Formula  Space group  Method  Result
Al3CuHf2  R-3m, rhombohedral  DFT (r2SCAN)  Re(ε) at 633 nm 4.1; absorptive part ε2 of the complex permittivity for 633 nm light 18
MgNiY2  P4/mmm, tetragonal  DFT (r2SCAN)  bandwidth of hyperbolic dispersion 0.00 eV; mean ε2 over 800–2500 nm (interband only, no Drude term) 31